crystal & space group & functional & result & experimental value \\
\hline
CaMn2O4 & Cmcm & r2SCAN+U & largest spin moment within a sphere 3.31 μB; best other order less best altermagnet -26 meV per magnetic atom & CaMn2O4 (orthorhombic, Pbcm): ordered moment 3.6 μB (for Mn, 4.2 K) \\
Ag6TcBr12 & R-3, No. 148 & r2SCAN+rVV10 & largest spin moment within a sphere 2.02 μB & - \\
Ca3Ni2O6 & I4/mmm, No. 139 & r2SCAN+U & largest spin moment within a sphere 1.02 μB & - \\
FeCo2Ir9 & P4/mmm, No. 123 & r2SCAN & largest spin moment within a sphere 3.24 μB & - \\
CaCo5P3 & Cmcm & r2SCAN & largest spin moment within a sphere 1.14 μB; best other order less best altermagnet -119 meV per magnetic atom & - \\
Sc3Zr2Fe2 & C2/m & r2SCAN & largest spin moment within a sphere 1.97 μB & - \\
Li3CuAl2O6 & C2/m & r2SCAN & largest spin moment within a sphere 1.01 μB & - \\
Ti3CrC2As2 & P3m1 & r2SCAN & largest spin moment within a sphere 1.98 μB & - \\
Ti3VMo & P2_1/m, No. 11 & r2SCAN & largest spin moment within a sphere 1.64 μB & - \\
Ba2Cu2Cm2Ti2O11 & P4/mmm & r2SCAN+U & largest spin moment within a sphere 6.66 μB & - \\
La2FeAl3 & P63/mmc & r2SCAN & largest spin moment within a sphere 2.85 μB; best other order less best altermagnet -28 meV per magnetic atom & - \\
NbV4Mn5 & P4/mmm & r2SCAN & largest spin moment within a sphere 2.97 μB & - \\